Computed values

Formula, Symmetry, Functional, Result
Ga₂ScZn₄, #65, r2SCAN, V_zz at the Sc nucleus 2.12 ×10²¹ V/m²; EFG asymmetry (Sc) 0.12; abs(C_Q) for Sc 11.3 MHz; maximum scandium nuclear quadrupole resonance (NQR) frequency 2.42 MHz; V_zz at the Ga nucleus -0.81 ×10²¹ V/m²; EFG asymmetry (Ga) 0.99
Ag₂CaSn₂, #12, r2SCAN, V_zz at the Ca nucleus 0.89 ×10²¹ V/m²; EFG asymmetry (Ca) 0.01; abs(C_Q) for Ca 0.883 MHz; maximum calcium nuclear quadrupole resonance (NQR) frequency 0.189 MHz; V_zz at the Ag nucleus -1.20 ×10²¹ V/m²; EFG asymmetry (Ag) 0.02
Al₂BaN₄O₄Si₃, #36, r2SCAN, V_zz at the Ba nucleus 15.3 ×10²¹ V/m²; EFG asymmetry (Ba) 0.74; abs(C_Q) for Ba 87.0 MHz; maximum barium nuclear quadrupole resonance (NQR) frequency 47.3 MHz
YAgF4, I41md, r2SCAN, V_zz at the Ag nucleus -9.87 ×10²¹ V/m²; EFG asymmetry (Ag) 0.75; V_zz at the Y nucleus -4.34 ×10²¹ V/m²; EFG asymmetry (Y) 0.74
Ru₄VZr₅, #123, r2SCAN, V_zz at the V nucleus 4.36 ×10²¹ V/m²; EFG asymmetry (V) 0.00; abs(C_Q) for V 5.48 MHz; maximum vanadium nuclear quadrupole resonance (NQR) frequency 1.17 MHz
Ti3InCN, P-3m1, r2SCAN, V_zz at the N nucleus 0.09 ×10²¹ V/m²; EFG asymmetry (N) 0.00; abs(C_Q) for N 0.045 MHz; maximum nitrogen nuclear quadrupole resonance (NQR) frequency 0.034 MHz
Ba₃O₉ScTe₂, #164, r2SCAN, V_zz at the Sc nucleus 1.01 ×10²¹ V/m²; EFG asymmetry (Sc) 0.00; abs(C_Q) for Sc 5.37 MHz; maximum scandium nuclear quadrupole resonance (NQR) frequency 1.15 MHz; V_zz at the Te nucleus -2.46 ×10²¹ V/m²; EFG asymmetry (Te) 0.00
Rb2NaIrH6, Fm-3m, r2SCAN, V_zz at the Rb nucleus 0.00 ×10²¹ V/m²; V_zz at the Na nucleus 0.00 ×10²¹ V/m²; V_zz at the Ir nucleus 0.00 ×10²¹ V/m²; V_zz at the H nucleus 1.25 ×10²¹ V/m²; EFG asymmetry (H) 0.00; abs(C_Q) for H 0.086 MHz
CoErSn, #62, r2SCAN, V_zz at the Co nucleus 4.02 ×10²¹ V/m²; EFG asymmetry (Co) 0.41; abs(C_Q) for Co 40.8 MHz; maximum cobalt nuclear quadrupole resonance (NQR) frequency 8.59 MHz; V_zz at the Sn nucleus 5.78 ×10²¹ V/m²; EFG asymmetry (Sn) 0.52
Fr₆NiO₈Si₂, #2, r2SCAN+U, V_zz at the Ni nucleus -23.5 ×10²¹ V/m²; EFG asymmetry (Ni) 0.06; abs(C_Q) for Ni 92.0 MHz; maximum nickel nuclear quadrupole resonance (NQR) frequency 46.0 MHz; V_zz at the Si nucleus 2.95 ×10²¹ V/m²; EFG asymmetry (Si) 0.23
B₂H₈Pu, #166, r2SCAN, V_zz at the B nucleus -0.19 ×10²¹ V/m²; EFG asymmetry (B) 0.00; abs(C_Q) for B 0.191 MHz; maximum boron nuclear quadrupole resonance (NQR) frequency 0.096 MHz
LaIr2Ga5, Immm, r2SCAN, V_zz at the La nucleus 14.8 ×10²¹ V/m²; EFG asymmetry (La) 0.21; abs(C_Q) for La 73.7 MHz; maximum lanthanum nuclear quadrupole resonance (NQR) frequency 15.7 MHz
C18H13ClN2O, P-1, r2SCAN+rVV10, V_zz at the O nucleus 14.5 ×10²¹ V/m²; EFG asymmetry (O) 0.34; abs(C_Q) for O 8.95 MHz; maximum oxygen nuclear quadrupole resonance (NQR) frequency 2.63 MHz; V_zz at the Cl nucleus 35.0 ×10²¹ V/m²; EFG asymmetry (Cl) 0.11
La2MgPdO6, P21/c, r2SCAN, V_zz at the La nucleus -11.5 ×10²¹ V/m²; EFG asymmetry (La) 0.37; abs(C_Q) for La 57.3 MHz; maximum lanthanum nuclear quadrupole resonance (NQR) frequency 12.1 MHz; V_zz at the Mg nucleus 0.081 ×10²¹ V/m²; EFG asymmetry (Mg) 0.86
FeNb₂Si₂, #71, r2SCAN, V_zz at the Si nucleus 3.01 ×10²¹ V/m²; EFG asymmetry (Si) 0.51
InLi₄S₈Sc₃, #166, r2SCAN, V_zz at the Sc nucleus -0.166 ×10²¹ V/m²; EFG asymmetry (Sc) 0.59; abs(C_Q) for Sc 0.881 MHz; maximum scandium nuclear quadrupole resonance (NQR) frequency 0.182 MHz; V_zz at the In nucleus -0.24 ×10²¹ V/m²; EFG asymmetry (In) 0.00
LaSc5In4, P4/mmm, r2SCAN, V_zz at the La nucleus -10.2 ×10²¹ V/m²; EFG asymmetry (La) 0.00; abs(C_Q) for La 51.0 MHz; maximum lanthanum nuclear quadrupole resonance (NQR) frequency 10.9 MHz
RbOsTeO6, P312, r2SCAN, V_zz at the Rb nucleus -6.72 ×10²¹ V/m²; EFG asymmetry (Rb) 0.01; abs(C_Q) for Rb 21.7 MHz; maximum rubidium nuclear quadrupole resonance (NQR) frequency 10.9 MHz; V_zz at the Te nucleus 5.92 ×10²¹ V/m²; EFG asymmetry (Te) 0.25
Y10RuZn3, P63/mmc, r2SCAN, V_zz at the Ru nucleus 9.92 ×10²¹ V/m²; EFG asymmetry (Ru) 0.00; abs(C_Q) for Ru 110 MHz; maximum ruthenium nuclear quadrupole resonance (NQR) frequency 33.1 MHz; V_zz at the Zn nucleus 3.15 ×10²¹ V/m²; EFG asymmetry (Zn) 0.65
BaNiUS3, Cmcm, r2SCAN, V_zz at the Ba nucleus -4.84 ×10²¹ V/m²; EFG asymmetry (Ba) 0.38; abs(C_Q) for Ba 27.6 MHz; maximum barium nuclear quadrupole resonance (NQR) frequency 14.2 MHz; V_zz at the Ni nucleus -1.05 ×10²¹ V/m²; EFG asymmetry (Ni) 0.67
Al₄Ba₂F₂₀Na₂Sr, #14, r2SCAN, V_zz at the Na nucleus -1.51 ×10²¹ V/m²; EFG asymmetry (Na) 0.72; abs(C_Q) for Na 3.81 MHz; maximum sodium nuclear quadrupole resonance (NQR) frequency 2.06 MHz; V_zz at the Ba nucleus 8.18 ×10²¹ V/m²; EFG asymmetry (Ba) 0.49
Sb₃Sc₂Y₃, #193, r2SCAN+rVV10, V_zz at the Sb nucleus -6.97 ×10²¹ V/m²; EFG asymmetry (Sb) 0.93; abs(C_Q) for Sb 91.5 MHz; maximum antimony nuclear quadrupole resonance (NQR) frequency 24.5 MHz
LiN₄ReSr₂, #11, r2SCAN, V_zz at the Li nucleus 0.053 ×10²¹ V/m²; EFG asymmetry (Li) 0.39; abs(C_Q) for Li 0.052 MHz; maximum lithium nuclear quadrupole resonance (NQR) frequency 0.026 MHz; V_zz at the Re nucleus -6.58 ×10²¹ V/m²; EFG asymmetry (Re) 0.99
ZrAuInGa, Pmmm, r2SCAN, V_zz at the Zr nucleus -2.74 ×10²¹ V/m²; abs(C_Q) for Zr 11.7 MHz; maximum zirconium nuclear quadrupole resonance (NQR) frequency 3.49 MHz; V_zz at the In nucleus 12.5 ×10²¹ V/m²; EFG asymmetry (In) 0.28